DFT results

r2SCAN gives Ti3BO in Pnma (remark: the magnetic order is undecided) a magnetic moment per formula unit of 0.48 μB.
r2SCAN predicts that Ni2PdSi in P4/mmm has a magnetic moment per formula unit of 0.00 μB.
PBE gives TaSbO4 in Cmcm a magnetic moment per formula unit of 0.00 μB.
HSE06 predicts that Tl2FeSe2 in Ibam (remark: not the ground state) has a magnetic moment per formula unit of 4.0 μB.
r2SCAN gives Pb2PdF6 in C2/m a magnetic moment per formula unit of 0.00 μB.
r2SCAN gives LiBaSrMg2AlN4 in P21/m a magnetic moment per formula unit of 0.00 μB.
PBE gives Co2CdZnO4 in Cm (remark: not the ground state) a magnetic moment per formula unit of 6.04 μB.
BEEF-vdW gives C15 ZrMo2 in Fd-3m a magnetic moment per formula unit of 0.00 μB.
PBEsol predicts that VOTe in Pmn21 (remark: another spin order may be lower) has a magnetic moment per formula unit of 1.54 μB.
r2SCAN predicts that K2Na5 in R-3m has a magnetic moment per formula unit of 0.00 μB.
r2SCAN predicts that AcBiSe in I4/mmm has a magnetic moment per formula unit of 0.00 μB.
r2SCAN gives ScMnCoP2 in I-4m2 a magnetic moment per formula unit of 0.00 μB.